Computed values

crystal, space group, functional, result
MoNb6Pt, No. 200, r2SCAN meta-GGA, unit-cell volume (Z = 1) 139.8 Å³
Cu2Si2U, No. 139, HSE06 hybrid DFT, volume of the conventional unit cell (10 atoms) 161.6 Å³
FeSi-type RuSi, No. 198, PET-OMAD-S (machine-learned potential), unit cell volume (8 atoms) 103.0 Å³
HfO4Zr, No. 7, DFT (PBE), unit cell volume (12 atoms) 142.2 Å³